Calculated properties

compound & space group & theory & result \\
\hline
Sr$_2$Au$_4$In$_3$ & #64 & r2SCAN & energy above hull 53 meV/atom; cohesive energy 3.33 eV/atom; states at Fermi level 0.36 per eV per atom; unenhanced Sommerfeld coefficient 7.56 mJ/(mol K²); density 9.97 g/cm³; formation energy with spin-orbit coupling -0.615 eV/atom \\
LuCrB$_4$ & #65 & PBEsol+DMFT & electronic heat capacity coefficient γ 1.440 mJ/(mol K²) \\
Ba2Au4Sn3Sb & P-4m2 & r2SCAN & energy above hull 29 meV/atom; cohesive energy 3.65 eV/atom; states at Fermi level 0.45 per eV per atom; unenhanced Sommerfeld coefficient 10.5 mJ/(mol K²); density 9.64 g/cm³; formation energy with spin-orbit coupling -0.647 eV/atom \\
Zn$_3$Ga & #139 & r2SCAN & energy above hull 65 meV/atom; cohesive energy 1.75 eV/atom; states at Fermi level 0.28 per eV per atom; unenhanced Sommerfeld coefficient 2.64 mJ/(mol K²); density 7.32 g/cm³ \\
Co$_3$Ni$_2$Pt$_4$ & #12 & r2SCAN & energy above hull 19 meV/atom; cohesive energy 5.25 eV/atom; states at Fermi level 0.69 per eV per atom; unenhanced Sommerfeld coefficient 14.58 mJ/(mol K²); density 15.25 g/cm³; formation energy with spin-orbit coupling -0.108 eV/atom \\
Fe$_4$NiPd$_2$Pt$_2$ & #12 & r2SCAN & energy above hull 65 meV/atom; cohesive energy 4.94 eV/atom; states at Fermi level 0.60 per eV per atom; unenhanced Sommerfeld coefficient 12.78 mJ/(mol K²); density 12.11 g/cm³; formation energy with spin-orbit coupling -0.168 eV/atom \\
YMg$_3$Co & #11 & r2SCAN & energy above hull 111 meV/atom; cohesive energy 2.78 eV/atom; states at Fermi level 0.56 per eV per atom; unenhanced Sommerfeld coefficient 6.60 mJ/(mol K²); density 3.42 g/cm³ \\
LaAgSn & F-43m & PBEsol & lowest optical phonon at the zone centre (negative if imaginary) 122.7 cm⁻¹; mean linear thermal expansion coefficient at 300 K 12.18 10⁻⁶/K; mean Grüneisen parameter at 300 K 1.712; heat capacity at constant pressure at 300 K 74.73 J/(mol K); entropy at 298.15 K 130.26 J/(mol K) \\